DFT results

At the GGA-PBEsol level, tetragonal Ta4WCr in P4/mmm (remark: without LO-TO splitting) shows a highest Γ-point phonon frequency of 237 cm-1.
At the GGA-PBEsol level, tetragonal SrMo2O4 in I4_1/amd (remark: without LO-TO splitting) shows a highest Γ-point phonon frequency of 584 cm-1.
At the r²SCAN level, MgGa2SiN4 in I-42m (remark: without LO-TO splitting) shows a highest Γ-point phonon frequency of 808 cm-1.
At the GGA-PBEsol level, tetragonal ScRuSn5 in P4/mmm (remark: without LO-TO splitting) shows a highest Γ-point phonon frequency of 184 cm-1.
At the MACE-MPA-0 (machine-learned potential) level, rhombohedral W4C3 in R-3m (remark: without LO-TO splitting) shows a highest Γ-point phonon frequency of 526 cm-1.
According to GGA-PBEsol, orthorhombic Fe3Co3Pd2 in Fmmm (remark: without LO-TO splitting) has a highest Γ-point phonon frequency of 303 cm-1.
At the PBEsol+U level, monoclinic Sr3ZnIrO6 in C2/c (remark: without LO-TO splitting) shows a highest Γ-point phonon frequency of 655 cm-1.
At the PET-OMAD-S (machine-learned potential) level, orthorhombic Sc2AlN3 in Cmc2_1 (remark: without LO-TO splitting) shows a highest Γ-point phonon frequency of 697 cm-1.